Simulation summary

According to PBEsol, Ti₇CoCu₈ (Pmm2) has a cell volume V of 215.2 Å³ and a number of formula units Z of 1.
At the PET-OMAD-S (machine-learned potential) level, SrZn2N2 (P-3m1) shows a cell volume V (Z = 1) of 65.81 Å³.
At the SevenNet-l3i5+D3(BJ) (machine-learned potential) level, Sr₂ScBiO₆ (P4/mmm) shows a cell volume (Z = 1) of 144.1 Å³ and a volume per atom of 14.41 Å³.
At the HSEsol level, ZrI₂Br (Amm2) shows a volume of the conventional unit cell (16 atoms) of 606.4 Å³.
According to MACE-MPA-0 (machine-learned potential), L12 NbRh₃ has a volume of the conventional unit cell of 59.82 Å³, a number of atoms in the cell of 4 and a volume per atom of 14.96 Å³.
At the r²SCAN+rVV10 level, In₃BrCl₂ (Cmcm) shows a conventional cell volume of 698.4 Å³ and a number of atoms in the cell of 24.
According to PET-OMat-S (machine-learned potential), Ca₂As₂O₇ (dicalcium diarsenate) (P1̄) has a unit cell volume of 299.7 Å³ and a number of atoms in the cell of 22.
According to r2SCAN, La3Ta3N8 (P21/c) has a unit cell volume of 394.0 Å³ and a number of formula units Z of 2.
At the vdW-DF-C09 level, WVO₄ (P6̄m2) shows a cell volume of 64.57 Å³ and a number of formula units Z of 1.
At the PBEsol level, Cr₅NiS₈ (P1̄) (remark: not the ground state) shows a conventional cell volume of 207.1 Å³ and a number of formula units Z of 1.
At the PBEsol level, HgCu₄ (I4/m) shows a cell volume V (10 atoms) of 130.8 Å³ and a volume per atom of 13.08 Å³.
At the PET-MAD-S 1.6 (machine-learned potential) level, Na₂Hf₃Cl₈ (R3m) shows a volume of the unit cell (hexagonal axes, 39 atoms) of 906.8 Å³.
According to PBEsol, Mg₆TeSe₅ (C2/m) has a conventional cell volume of 507.4 Å³ and a number of formula units Z of 2.
According to r2SCAN, BaRuI₆ (Pmma) has a volume of the conventional unit cell of 2145 Å³ and a number of atoms in the cell of 48.
According to r²SCAN+rVV10, LiClO₄·3H₂O (P6₃mc) has a unit cell volume of 260.4 Å³, a number of atoms in the cell of 30 and a volume per atom of 8.680 Å³.
According to OFR2, InGa₃Al₂P₆ (P3m1) has a unit cell volume of 252.4 Å³ and a number of atoms in the cell of 12.
At the r2SCAN level, HgPb₃S₄ (P4̄3m) shows a unit cell volume (8 atoms) of 265.8 Å³.
At the r²SCAN+D3(BJ) level, In3PAs2 (Imm2) shows a unit cell volume of 325.8 Å³ and a number of formula units Z of 2.
According to r2SCAN, ZnSc₂Zr (P4/mmm) has a volume of the conventional unit cell (4 atoms) of 85.01 Å³.
According to r²SCAN+rVV10, K₂Si₄O₉ (potassium tetrasilicate) (P4̄2₁m) has a conventional cell volume (Z = 4) of 1008 Å³.
According to PBEsol, GdScS₃ (Pnma) has a cell volume (20 atoms) of 414.6 Å³ and a volume per atom of 20.73 Å³.
At the r²SCAN+U level, Ni₂FeO₄ (Fd3̄m) shows a unit cell volume of 563.4 Å³ and a number of atoms in the cell of 56.
At the r2SCAN level, Rh4IrPtCu6 (Cm) shows a unit cell volume (24 atoms) of 310.3 Å³.
According to HSE06+D3, HgGa2Se2 (P63/mmc) has a cell volume V (Z = 2) of 250.7 Å³ and a volume per atom of 25.07 Å³.
At the PBEsol level, Co2NiAl4 (R-3m) shows a cell volume V (hexagonal axes) of 266.4 Å³, a number of formula units Z of 3 and a volume per atom of 12.68 Å³.
According to r²SCAN+D3(BJ), NaCd2GaSe2S2 (Fmm2) has a unit cell volume of 812.2 Å³ and a number of atoms in the cell of 32.
At the r²SCAN+D3(BJ) level, Nb₂ZrSe₄Te₂ (P3̄m1) shows a unit-cell volume of 223.1 Å³ and a number of formula units Z of 1.
According to r2SCAN, HgTe (Pm-3n) has a volume of the unit cell (12 atoms) of 533.9 Å³.
At the PBE+U level, Eu2Rh3Zn2Al7 (Cmcm) shows a unit cell volume (Z = 4) of 994.0 Å³.
At the PBE level, AlGaO₃ (R32) shows a cell volume (hexagonal axes) of 286.4 Å³ and a number of formula units Z of 6.
At the HSE06 level, NaCP (Cc) shows a cell volume V of 287.4 Å³, a number of formula units Z of 4 and a volume per atom of 23.95 Å³.
According to r2SCAN, Ti₃WC₄ (I4/mmm) has a cell volume V (Z = 2) of 161.6 Å³.